{"compound": "Zr3V2Ge3", "space_group": "No. 193", "method": "r²SCAN", "E above hull [meV/atom]": 39, "cohesive energy [eV/atom]": 5.50, "DOS(E_F) [per eV per atom]": 0.41, "bare linear specific-heat coefficient γ_b [mJ/(mol K²)]": 7.68, "D_calc [g/cm^3]": 7.05}
{"compound": "Fe6Ge5", "space_group": "No. 12", "method": "r²SCAN", "vibrational entropy at 50 K [J/(mol K)]": 25, "vibrational entropy at 100 K [J/(mol K)]": 102, "vibrational entropy at 200 K [J/(mol K)]": 243, "vibrational entropy at 298 K [J/(mol K)]": 342, "vibrational entropy at 600 K [J/(mol K)]": 526, "vibrational entropy at 1000 K [J/(mol K)]": 664}
{"compound": "Ca4RhGa", "space_group": "No. 15", "method": "r²SCAN", "E above hull [meV/atom]": 29, "cohesive energy [eV/atom]": 3.15, "DOS(E_F) [per eV per atom]": 0.37, "bare linear specific-heat coefficient γ_b [mJ/(mol K²)]": 5.28, "D_calc [g/cm^3]": 3.22}
{"compound": "Ba2HfZrN4", "space_group": "No. 99", "method": "r²SCAN", "vibrational entropy at 50 K [J/(mol K)]": 24.0, "vibrational entropy at 100 K [J/(mol K)]": 71.2, "vibrational entropy at 200 K [J/(mol K)]": 151.2, "vibrational entropy at 298 K [J/(mol K)]": 212.0, "vibrational entropy at 600 K [J/(mol K)]": 336.8, "vibrational entropy at 1000 K [J/(mol K)]": 434.4}
{"compound": "YMg14Ga", "space_group": "No. 187", "method": "r²SCAN", "E above hull [meV/atom]": 96, "cohesive energy [eV/atom]": 1.94, "DOS(E_F) [per eV per atom]": 0.47, "bare linear specific-heat coefficient γ_b [mJ/(mol K²)]": 17.9, "D_calc [g/cm^3]": 2.26}
{"compound": "CdGaSbS", "space_group": "No. 160", "method": "r2SCAN+rVV10", "vibrational entropy at 50 K [J/(mol K)]": 25.2, "vibrational entropy at 100 K [J/(mol K)]": 59.6, "vibrational entropy at 200 K [J/(mol K)]": 113.2, "vibrational entropy at 298 K [J/(mol K)]": 149.2, "vibrational entropy at 600 K [J/(mol K)]": 216.8, "vibrational entropy at 1000 K [J/(mol K)]": 267.2}
{"compound": "Y4GeTe3", "space_group": "Cmmm", "method": "r2SCAN+rVV10", "E above hull [meV/atom]": 4, "cohesive energy [eV/atom]": 5.16, "DOS(E_F) [per eV per atom]": 0.37, "bare linear specific-heat coefficient γ_b [mJ/(mol K²)]": 6.96, "D_calc [g/cm^3]": 5.97, "E_form (SOC) [eV/atom]": -1.533}
{"compound": "Mg4MnPd5", "space_group": "P4/mmm", "method": "r²SCAN", "E above hull [meV/atom]": 11, "cohesive energy [eV/atom]": 3.73, "DOS(E_F) [per eV per atom]": 0.23, "bare linear specific-heat coefficient γ_b [mJ/(mol K²)]": 5.5, "D_calc [g/cm^3]": 7.32}